First-principles data

TM predicts that NiBa2SbO6 (Fm-3m, No. 225) has a volume of the conventional unit cell (40 atoms) of 517.2 Å³.
HSE03 predicts that FeMnLaGe2 (I-4m2, No. 119) has a volume of the unit cell of 197.7 Å³, a number of atoms in the cell of 10 and a volume per atom of 19.77 Å³.
r2SCAN+rVV10 gives H2CoO2 (P-3m1, No. 164) a unit-cell volume (5 atoms) of 38.03 Å³.
r2SCAN gives GaPd2Mn3 (C2/m, No. 12) a unit cell volume (Z = 2) of 180.0 Å³ and a volume per atom of 15.00 Å³.
PBEsol predicts that Ni2ZnLu2 (Immm, No. 71) has a unit cell volume (10 atoms) of 167.6 Å³.
r2SCAN+rVV10 predicts that GaRbSi2Te6 (P1, No. 1) has a unit-cell volume of 340.4 Å³, a number of atoms in the cell of 10 and a volume per atom of 34.04 Å³.
PBEsol predicts that tetragonal lanthanum oxide fluoride has a volume of the conventional unit cell (Z = 2) of 93.03 Å³.
GFN1-xTB (tight binding) gives CdPb3Se2Te2 (R3m, No. 160) a cell volume (hexagonal axes) of 663.1 Å³ and a number of atoms in the cell of 24.